Calculated properties

LDA predicts that stannite copper zinc tin selenide has a unit cell volume (Z = 2) of 350.6 Å³. r²SCAN+rVV10 predicts that CsBa2Cl5 in I4/mcm has a unit cell volume (32 atoms) of 1032 Å³. r²SCAN+rVV10 predicts that Ti<sub>2</sub>PSe<sub>2</sub> in R-3m, no. 166 has a unit cell volume (hexagonal axes) of 287.2 Å³ and a number of atoms in the cell of 15. GGA-PBE gives L21 LuAu<sub>2</sub>In a unit cell volume of 333.4 Å³, a number of formula units Z of 4 and a volume per atom of 20.83 Å³. vdW-DF3-opt1 gives hcp iridium a unit cell volume of 28.61 Å³, a number of atoms in the cell of 2 and a volume per atom of 14.30 Å³. PET-OMat-S (machine-learned potential) predicts that Fe<sub>4</sub>Co<sub>4</sub>PtNi in Amm2, no. 38 has a unit cell volume (Z = 2) of 234.7 Å³ and a volume per atom of 11.73 Å³. GGA-PBEsol predicts that VCr<sub>3</sub>S<sub>6</sub> in R-3, no. 148 (remark: not the ground state) has a unit cell volume (hexagonal axes) of 485.8 Å³, a number of atoms in the cell of 30 and a volume per atom of 16.19 Å³. PET-OMAD-S (machine-learned potential) predicts that TaNi2Si2 in I4/mmm has a unit cell volume of 125.9 Å³ and a number of atoms in the cell of 10.